calcium sulfate (CaSO4) [I-42m, no. 121] | a learned potential, harmonic, on a structure that the potential relaxed and DFT didn't | upper edge divided by lower edge of the lowest-frequency gap in the phonon spectrum computed with a machine-learning force field (1 without a gap) 1.26 | zero-point vibrational energy (ZPVE) from a machine-learning interatomic potential 93.4 meV per atom | vibrational entropy at 298 K by a learned potential 103.2 J/(mol K) [expt.: CaSO4 (insoluble anhydrite, Cmcm): standard entropy = 106.7 J/(mol K) (298.15 K)]
magnesium zinc oxide (MgZnO2) [P4/nmm, no. 129] | a learned potential, harmonic, on a structure that the potential relaxed and DFT didn't | upper edge divided by lower edge of the lowest-frequency gap in the phonon spectrum computed with a machine-learning force field (1 without a gap) 1 | zero-point vibrational energy (ZPVE) from a machine-learning interatomic potential 64.6 meV per atom | vibrational entropy at 298 K by a learned potential 69.6 J/(mol K)
Mg3SbP [P63cm, no. 185] | PET-MAD, harmonic, on a structure that the potential relaxed and DFT didn't | upper edge divided by lower edge of the lowest-frequency gap in the phonon spectrum computed with a machine-learning force field (1 without a gap) 1.11 | zero-point vibrational energy (ZPVE) from a machine-learning interatomic potential 36.9 meV per atom | vibrational entropy at 298 K by a learned potential 154.5 J/(mol K)
molybdenum ruthenium aluminum boride (Mo2RuAl4B2) [Pmmn, no. 59] | a learned potential, harmonic, on a structure that the potential relaxed and DFT didn't | upper edge divided by lower edge of the lowest-frequency gap in the phonon spectrum computed with a machine-learning force field (1 without a gap) 1 | zero-point vibrational energy (ZPVE) from a machine-learning interatomic potential 62.3 meV per atom | vibrational entropy at 298 K by a learned potential 167.4 J/(mol K)
Ti2AuGa intermetallic [I4/mmm, no. 139] | PET-OMat, harmonic, on a structure that the potential relaxed and DFT didn't | upper edge divided by lower edge of the lowest-frequency gap in the phonon spectrum computed with a machine-learning force field (1 without a gap) 1 | zero-point vibrational energy (ZPVE) from a machine-learning interatomic potential 27.7 meV per atom | vibrational entropy at 298 K by a learned potential 145.2 J/(mol K)
Ge3Sb4 [P21/m, no. 11] | PET-MAD, harmonic, on a structure that the potential relaxed and DFT didn't | upper edge divided by lower edge of the lowest-frequency gap in the phonon spectrum computed with a machine-learning force field (1 without a gap) 1 | zero-point vibrational energy (ZPVE) from a machine-learning interatomic potential 25.5 meV per atom | vibrational entropy at 298 K by a learned potential 281.4 J/(mol K)
zinc manganese sulfide (Zn3MnS4) [I-42m, no. 121] | a learned potential, harmonic, on a structure that the potential relaxed and DFT didn't | upper edge divided by lower edge of the lowest-frequency gap in the phonon spectrum computed with a machine-learning force field (1 without a gap) 1.28 | zero-point vibrational energy (ZPVE) from a machine-learning interatomic potential 39.8 meV per atom | vibrational entropy at 298 K by a learned potential 235.2 J/(mol K)
copper molybdenum oxide (Cu4MoO5) [I-4, no. 82] | PET-MAD, harmonic, on a structure that the potential relaxed and DFT didn't | upper edge divided by lower edge of the lowest-frequency gap in the phonon spectrum computed with a machine-learning force field (1 without a gap) 1.03 | zero-point vibrational energy (ZPVE) from a machine-learning interatomic potential 56.0 meV per atom | vibrational entropy at 298 K by a learned potential 287 J/(mol K)
Nb4Si [P4/nbm] | PET-MAD, harmonic, on a structure that the potential relaxed and DFT didn't | upper edge divided by lower edge of the lowest-frequency gap in the phonon spectrum computed with a machine-learning force field (1 without a gap) 1.15 | zero-point vibrational energy (ZPVE) from a machine-learning interatomic potential 35.7 meV per atom | vibrational entropy at 298 K by a learned potential 154.0 J/(mol K)
strontium gadolinium oxide (Sr2Gd2O5) [Pbam, no. 55] | PET-OMat, harmonic, on a structure that the potential relaxed and DFT didn't | upper edge divided by lower edge of the lowest-frequency gap in the phonon spectrum computed with a machine-learning force field (1 without a gap) 1 | zero-point vibrational energy (ZPVE) from a machine-learning interatomic potential 45.0 meV per atom | vibrational entropy at 298 K by a learned potential 240.3 J/(mol K)
TiTa2AgZnSn2Ge [I4, no. 79] | PET-OMat, harmonic, on a structure that the potential relaxed and DFT didn't | upper edge divided by lower edge of the lowest-frequency gap in the phonon spectrum computed with a machine-learning force field (1 without a gap) 1 | zero-point vibrational energy (ZPVE) from a machine-learning interatomic potential 25.9 meV per atom | vibrational entropy at 298 K by a learned potential 306.4 J/(mol K)